First-principles data

formula, symmetry, method, remark, result
RuNO2F6, Cmmm, SevenNet-0+D3(BJ) (machine-learned potential), doubtful: it relaxed to a cell whose proportions differ from the given one's by over 8%, unit cell volume (Z = 2) 275.4 Å³; volume per atom 13.77 Å³
silver antimony sulfide, Pnma, DFT (PBEsol), -, unit cell volume 362.6 Å³; number of atoms in the cell 16
InAsN2, P-4m2, DFT (PBEsol), -, cell volume V (Z = 1) 57.79 Å³
BaSrCu2P2, P-3m1, HSE06 hybrid DFT, -, unit cell volume 133.2 Å³; number of formula units Z 1; volume per atom 22.19 Å³
Ti3Pt4Si4, Immm, PET-OMat-S (machine-learned potential), -, cell volume 338.6 Å³; number of atoms in the cell 22
BaCuScS3, Cmcm, r2SCAN meta-GGA, -, cell volume V 513.4 Å³; number of formula units Z 4; volume per atom 21.39 Å³
ordered Si0.5Sn0.375Ge0.125, P-43m, PET-OMAD-S (machine-learned potential), -, unit cell volume (8 atoms) 203.2 Å³; volume per atom 25.40 Å³
ZrCoSi2, R-3m, HSEsol, -, unit cell volume (hexagonal axes) 167.8 Å³; number of atoms in the cell 12
Ta2CrRu, Fm-3m, HSE06 hybrid DFT, -, volume of the conventional unit cell (16 atoms) 241.5 Å³
RbScGaF7, Amm2, HSE06 hybrid DFT, -, unit-cell volume 273.1 Å³; number of atoms in the cell 20
nickel hydride, P4_2/mmc, PET-OMAD-S (machine-learned potential), -, unit cell volume 27.00 Å³; number of atoms in the cell 4
ZrFePb2O6, Fm-3m, r2SCAN meta-GGA, -, cell volume (40 atoms) 502.9 Å³
tetragonal lead titanate, -, PET-MAD-S 1.6 (machine-learned potential), -, unit cell volume 65.36 Å³; number of atoms in the cell 5
PdPb2, Fm-3m, r2SCAN+rVV10, -, conventional cell volume 301.1 Å³; number of atoms in the cell 12; volume per atom 25.09 Å³
LiV2Br8, C2/m, r2SCAN+U+rVV10, -, unit-cell volume (22 atoms) 676.3 Å³
Na4SO5, I4, HSE06 hybrid DFT, -, volume of the unit cell 236.6 Å³; number of atoms in the cell 20
Ti2Nb3CN4, Immm, DFT (PBEsol), -, cell volume V 202.5 Å³; number of formula units Z 2; volume per atom 10.12 Å³
Hf2TiRu4Al, Pmmm, HSE06 hybrid DFT, -, unit-cell volume 122.3 Å³; number of formula units Z 1
In3AlP4, Cm, r2SCAN meta-GGA, -, cell volume V 388.6 Å³; number of formula units Z 2
Ge2Sb2Te5, Cm, DFT (PBE), -, unit cell volume (Z = 2) 579.0 Å³
Ba3RuSb2O6, P-3m1, CHGNet 0.3.0 (machine-learned potential), -, unit-cell volume 221.8 Å³; number of formula units Z 1
ordered HfGe0.25Sn0.75, P-43m, mBEEF, -, cell volume 258.6 Å³; number of atoms in the cell 8
MgSO3·5H2O, P1, r2SCAN+rVV10, -, cell volume 168.4 Å³; number of formula units Z 1
La2ZnCd, Pmm2, PET-MAD-S 1.6 (machine-learned potential), -, unit cell volume 111.3 Å³; number of formula units Z 1
CuTiTaO5, Pnma, r2SCAN meta-GGA, -, unit cell volume (32 atoms) 458.2 Å³
GeSiCSn, P3m1, SCAN+rVV10, -, unit-cell volume 73.39 Å³; number of atoms in the cell 4
MnFe3, P-6m2, SevenNet-0 (machine-learned potential), -, volume of the unit cell 43.08 Å³; number of atoms in the cell 4
Nb9O14, P4mm, r2SCAN meta-GGA, -, conventional cell volume 287.7 Å³; number of formula units Z 1; volume per atom 12.51 Å³
TiAgAl, P63/mmc, r2SCAN meta-GGA, -, unit cell volume 98.88 Å³; number of atoms in the cell 6; volume per atom 16.48 Å³
LiCuZr4S8, F-43m, SevenNet-l3i5 (machine-learned potential), -, cell volume 1169 Å³; number of atoms in the cell 56
Y4Rh3O4(OH)2Se2S2, P-3m1, r2SCAN+D4, -, cell volume V 268.9 Å³; number of formula units Z 1; volume per atom 14.15 Å³
CuSn2, Fm-3m, PET-OMat-S (machine-learned potential), -, volume of the conventional unit cell (12 atoms) 274.3 Å³; volume per atom 22.86 Å³